DFT results

compound & space group & theory & result \\
\hline
Pd15CoFe4 & #123 & DFT (r2SCAN) & resistivity times mean free path along worst axis 14.3 ×10⁻¹⁶ Ω m²; spin polarisation of current 64 % \\
La5Pd5Au2 & C2/m & DFT (r2SCAN) & resistivity times mean free path along worst axis 31.3 ×10⁻¹⁶ Ω m² \\
Y2NiRuAl & Imm2 & DFT (r2SCAN) & resistivity times mean free path along worst axis 31.3 ×10⁻¹⁶ Ω m² \\
NiPd14Cu & Amm2 & DFT (r2SCAN) & resistivity times mean free path along worst axis 12.1 ×10⁻¹⁶ Ω m²; spin polarisation of current 25 % \\
Ni5MgP3 & #63 & DFT (r2SCAN) & resistivity times mean free path along worst axis 32.6 ×10⁻¹⁶ Ω m² \\
IrNiSi & #62 & DFT (r2SCAN) & resistivity times mean free path along worst axis 19.8 ×10⁻¹⁶ Ω m² \\
Hf6MoIr5 & Cmmm & DFT (r2SCAN) & resistivity times mean free path along worst axis 13.2 ×10⁻¹⁶ Ω m² \\
Yb5Si3O12S & #176 & DFT (r2SCAN) & resistivity times mean free path along worst axis 328 ×10⁻¹⁶ Ω m²; spin polarisation of current 86 % \\
Sn3V4Zr2C3 & #15 & DFT (r2SCAN) & resistivity times mean free path along worst axis 80.2 ×10⁻¹⁶ Ω m² \\
IrZr2Si & #11 & DFT (r2SCAN) & resistivity times mean free path along worst axis 20.8 ×10⁻¹⁶ Ω m² \\
YV2Ge2 & I4/mmm & DFT (r2SCAN) & resistivity times mean free path along worst axis 75.8 ×10⁻¹⁶ Ω m² \\
La2Mg16Ru & R3m & DFT (r2SCAN) & resistivity times mean free path along worst axis 33.0 ×10⁻¹⁶ Ω m² \\
Ir3Ti2Y & #123 & DFT (r2SCAN) & resistivity times mean free path along worst axis 50.3 ×10⁻¹⁶ Ω m² \\
Ga2PtZr2 & #127 & DFT (r2SCAN) & resistivity times mean free path along worst axis 41.5 ×10⁻¹⁶ Ω m² \\
Cu4Y3Si4 & #71 & DFT (r2SCAN) & resistivity times mean free path along worst axis 23.5 ×10⁻¹⁶ Ω m² \\
Au3V2 & #129 & DFT (r2SCAN) & resistivity times mean free path along worst axis 416 ×10⁻¹⁶ Ω m² \\